DFT (r2SCAN) run on orthorhombic VCr2C2 (#63) finished: maximum magnetic moment on an individual atom = 1.83 μB, magnetic polarization J = 0.00 T, absolute DOS spin polarization at EF = 0.0 %, E(lowest non-FM order) − E(FM) = -117 meV per magnetic atom